Tl<sub>2</sub>CuBr<sub>3</sub>Cl [Immm, #71] was studied in r²SCAN+rVV10, where its total magnetic moment per formula unit equals 0.00 μB.
K2MgFeF6 [P4/mmm] was studied in r2SCAN, where its net magnetic moment equals 0.00 μB/formula unit.
Ce<sub>2</sub>Pd<sub>4</sub>CuGa<sub>3</sub> [P-4m2, #115] was studied in PBEsol (remark: another spin order may be lower), where its magnetic moment equals 1.46 μB per formula unit.
Within r2SCAN, TiPt<sub>5</sub>Zn<sub>4</sub> [P4/mmm, #123] is found to have a net moment of 0.00 μB/formula unit.
anatase-type zirconia [I4<sub>1</sub>/amd, #141] was studied in r²SCAN+U, where its total moment μ<sub>tot</sub> equals 0.00 μB per formula unit.
Within r2SCAN, Hf<sub>4</sub>V<sub>2</sub>O<sub>13</sub> [C2/c, #15] is found to have a total magnetic moment of 0.00 μB/formula unit.
GdCo<sub>2</sub>Ge<sub>2</sub> [I4/mmm, #139] was studied in LDA (remark: not the ground state), where its net moment equals 7.03 μB/formula unit.
FeTl3 [P42/mnm] was studied in PBEsol (remark: another spin order may be lower), where its total spin moment equals 2.05 μB per formula unit.
Within r²SCAN+U, MnTi<sub>3</sub>O<sub>6</sub> [P1, #1] is found to have a magnetic moment of 3.0 μB/formula unit.
Within r2SCAN, SrHg<sub>3</sub>Ti<sub>4</sub>O<sub>12</sub> [C2/m, #12] is found to have a total spin moment of 0.00 μB/formula unit.
Within r2SCAN, cobalt hydroxide (Co(OH)<sub>2</sub>) [Fdd2, #43] is found to have a magnetic moment per formula unit of 0.00 μB.
LiTaMoO6 [P42nm] was studied in r²SCAN+rVV10, where its magnetic moment per formula unit equals 0.00 μB.
lithium nitridoferrate(II) (Li<sub>4</sub>FeN<sub>2</sub>) [Immm, #71] was studied in r2SCAN, where its magnetic moment equals 2.5 μB/formula unit.
Within PBE, HfSbNS [P21/m] is found to have a magnetic moment per formula unit of 0.00 μB.
WNb2VO8 [Pm] was studied in LDA+U (remark: another spin order may be lower), where its magnetic moment equals 1.77 μB per formula unit.
Within r2SCAN, BeHfF<sub>6</sub> [Cmcm, #63] is found to have a magnetic moment of 0.00 μB/formula unit.
Within PBE0, LiInO2 [I41/amd] is found to have a total magnetic moment of 0.00 μB per formula unit.
Na2MnO3 [C2/m] was studied in r²SCAN+rVV10, where its total magnetic moment equals 0.00 μB per formula unit.
Within HSE06, LiAlO2 [Pmmn] is found to have a net magnetic moment of 0.00 μB/formula unit.
Within r²SCAN+U, KFeCrF<sub>6</sub> [C2/c, #15] is found to have a net moment of 7.00 μB/formula unit.
NaGd3Ti2Sb2O14 [C2/m] was studied in r2SCAN, where its total spin moment per formula unit equals 7.00 μB.
Within r²SCAN+rVV10, KAg2P [I4/mmm] is found to have a total spin moment of 0.00 μB/formula unit.
Fe2CoGa [F-43m] was studied in OFR2, where its magnetic moment per formula unit equals 5.34 μB.
Within r2SCAN, IrCuBe<sub>2</sub> [Fm-3m, #225] is found to have a net magnetic moment of 0.00 μB per formula unit.